Simulation summary

We ran r²SCAN on Rh7Li in Fm-3m and found that its volume of the unit cell (32 atoms) is 430.2 Å³ and its volume per atom is 13.44 Å³. When tetragonal TiCoIrAg intermetallic in P4222 is calculated with GGA-PBEsol, the unit-cell volume (16 atoms) is 226.1 Å³. When cubic HfPo in F-43m is calculated with OFR2, the volume of the conventional unit cell (8 atoms) is 282.8 Å³ and the volume per atom is 35.35 Å³. We ran rev-vdW-DF2 on monoclinic tantalum cadmium bromide (Ta2CdBr6) in C2/m and found that its unit cell volume (18 atoms) is 464.3 Å³. We ran r²SCAN on monoclinic lithium cobalt rhodium sulfide (Li2CoRhS4) in C2/c and found that its cell volume is 479.0 Å³ and its number of atoms in the cell is 32. When tetragonal Ca10MgCd intermetallic in I4/mmm is calculated with r²SCAN, the volume of the conventional unit cell is 926.4 Å³ and the number of formula units Z is 2. When tetragonal Al4AsS3 in I4/mmm is calculated with optPBE-vdW, the unit cell volume (16 atoms) is 287.6 Å³. When Ta2GeSi3 in Amm2 is calculated with PET-MAD-S 1.6 (machine-learned potential), the unit-cell volume (12 atoms) is 176.4 Å³. When hexagonal vanadium nitride (V3N) in P6322 is calculated with DFT-LDA, the unit-cell volume is 87.60 Å³, the number of formula units Z is 2 and the volume per atom is 10.95 Å³. We ran GGA-PBE on hexagonal zinc indium sulfide (ZnIn2S4) in P63mc and found that its volume of the conventional unit cell is 338.1 Å³ and its number of formula units Z is 2. When BaPdTe in I41md is calculated with SevenNet-l3i5 (machine-learned potential), the unit cell volume (12 atoms) is 364.8 Å³ and the volume per atom is 30.40 Å³. We ran r²SCAN on Cs3Li3As2 in R-3m and found that its conventional cell volume (hexagonal axes) is 819.5 Å³ and its number of formula units Z is 3. We ran r²SCAN on BaSrNb2O6 in Fm-3m and found that its volume of the unit cell (40 atoms) is 539.2 Å³ and its volume per atom is 13.48 Å³. When cubic GaSbO4 in F-43m is calculated with optB86b-vdW, the unit cell volume (24 atoms) is 610.4 Å³. We ran PET-OMat-S (machine-learned potential) on tetragonal Ga2NAs in P-4m2 and found that its unit-cell volume (Z = 2) is 136.0 Å³. When monoclinic strontium silver oxide (Sr2Ag2O3) in C2/m is calculated with r²SCAN, the volume of the conventional unit cell is 244.9 Å³ and the number of atoms in the cell is 14. When SrCaZrTiO6 in I-4 is calculated with MACE-MPA-0 (machine-learned potential), the volume of the unit cell is 258.5 Å³, the number of formula units Z is 2 and the volume per atom is 12.92 Å³. When rhombohedral MgCd7Zn24Te31S in R3m is calculated with HSEsol, the cell volume (hexagonal axes, 192 atoms) is 5574 Å³. We ran r²SCAN+D4 on L21-Ni2TiAl and found that its unit cell volume is 198.2 Å³, its number of atoms in the cell is 16 and its volume per atom is 12.39 Å³. We ran GGA-PBEsol on trigonal CaBAsO5 in P3121 and found that its volume of the unit cell is 277.1 Å³ and its number of formula units Z is 3. We ran r²SCAN+U on LiGdMg2Mo6O16 in P3m1 and found that its unit cell volume is 301.9 Å³ and its number of atoms in the cell is 26. We ran PET-OMAD-S (machine-learned potential) on tetragonal gallium aluminum phosphide (GaAlP2) in P-4m2 and found that its unit cell volume is 81.17 Å³ and its number of formula units Z is 1. When monoclinic Y3AlSi5ON10 in P2 is calculated with r²SCAN0, the unit cell volume is 475.2 Å³ and the number of atoms in the cell is 40. We ran GGA-PBEsol on trigonal Au3In4Sn2 intermetallic in P-3m1 and found that its volume of the unit cell is 213.9 Å³ and its number of formula units Z is 1. When rhombohedral zirconium nickel silicide (ZrNiSi4) in R-3m is calculated with PET-OMat-S (machine-learned potential), the conventional cell volume (hexagonal axes) is 285.8 Å³ and the number of formula units Z is 3. We ran MEAM (force field) on trigonal NiPd intermetallic in P-3m1 and found that its unit cell volume (4 atoms) is 52.47 Å³. We ran r²SCAN on tetragonal Cd3Pt4Li intermetallic in I4/mmm and found that its unit cell volume is 259.9 Å³, its number of atoms in the cell is 16 and its volume per atom is 16.24 Å³. When cubic ordered Sn0.5Ge0.5O2 in F-43m is calculated with MACE-MPA-0 (machine-learned potential), the unit cell volume (24 atoms) is 613.1 Å³. We ran r²SCAN on NaLiHfF6 in P312 and found that its volume of the unit cell is 108.3 Å³, its number of formula units Z is 1 and its volume per atom is 12.04 Å³. We ran r²SCAN on orthorhombic RhCu12Ga3 intermetallic in Pmm2 and found that its conventional cell volume is 193.8 Å³ and its number of atoms in the cell is 16. We ran GGA-PBEsol on L12 Pt3Sn and found that its volume of the unit cell (Z = 1) is 64.31 Å³. When triclinic lanthanum molybdenum oxide (La12Mo11O36) in P1 is calculated with r²SCAN+U, the unit cell volume (59 atoms) is 787.6 Å³.